Computed values

Within r²SCAN, Mg2Au3In (P4/mmm) is found to have a formation energy per atom of -0.5 eV/atom.
Within rMS-RPBEl, hexagonal Ru1 Se1 Te1 Zr6 (#174) is found to have a formation energy per atom of -0.7 eV/atom.
Within revTPSS, eulytite-type Bi$_4$Ge$_3$O$_{12}$ is found to have a formation energy per atom of -1.5 eV/atom.
Within HSE, trigonal N1 Sc1 Ti1 (#156) is found to have a formation energy per atom of -1.3 eV/atom.
trigonal Al2 Hf2 Ni1 Pd3 (#156) was studied in r²SCAN, where its formation energy per atom equals -0.8 eV/atom.
Within r²SCAN, tetragonal B2 Fe4 Mn1 P1 (#140) is found to have a formation energy per atom of -0.3 eV/atom.
RuIr3 (Pm-3m) was studied in vdW-DF3-opt2, where its formation energy per atom equals 0.0 eV/atom.
Within r²SCAN, rhombohedral Ga4 Ir2 La1 Rh1 (#166) is found to have a formation energy per atom of -0.7 eV/atom.
tetragonal Ir1 Si3 Sr1 (#107) was studied in r²SCAN, where its formation energy per atom equals -0.6 eV/atom.
Within r2SCAN+rVV10, LaY4Sb5 (Immm) is found to have a formation energy per atom of -1.4 eV/atom.
monoclinic As4 Pd4 Ti2 Zr1 (#6) was studied in r²SCAN, where its formation energy per atom equals -0.8 eV/atom.
monoclinic Pt$_2$Cm$_5$O$_{12}$ (#12) was studied in r²SCAN, where its formation energy per atom equals -2.6 eV/atom.
TiAl2Si2 (P-3m1) was studied in GGA-PBEsol, where its formation energy per atom equals -0.1 eV/atom.
Within r²SCAN, BaLaScTaO6 (F-43m) is found to have a formation energy per atom of -3.4 eV/atom.
monoclinic K3 Nd3 P4 S16 (#15) was studied in r2SCAN+rVV10, where its formation energy per atom equals -1.3 eV/atom.
Within r2SCAN+rVV10, C8H8CaO8 (P-1) is found to have a formation energy per atom of -1.0 eV/atom.
rhombohedral Co3 Cr1 Nb2 (#166) was studied in r²SCAN, where its formation energy per atom equals 0.0 eV/atom.
tetragonal Ag3 Sn1 Te4 (#121) was studied in r2SCAN+rVV10, where its formation energy per atom equals -0.1 eV/atom.
tetragonal Ba2 O6 Os1 Sr1 (#87) was studied in r²SCAN, where its formation energy per atom equals -2.5 eV/atom.
Within r²SCAN, tetragonal Bi1 Ni2 Y5 (#140) is found to have a formation energy per atom of -0.5 eV/atom.
Within r²SCAN, monoclinic C3 Cr2 Hf2 (#12) is found to have a formation energy per atom of -0.6 eV/atom.
Within r²SCAN, monoclinic Se2 Zr1 (#11) is found to have a formation energy per atom of -1.5 eV/atom.
Within r²SCAN, orthorhombic Ca3 Ge4 Pd4 (#71) is found to have a formation energy per atom of -0.8 eV/atom.
Within r²SCAN, Zr2SnSb3 (P-4m2) is found to have a formation energy per atom of -0.6 eV/atom.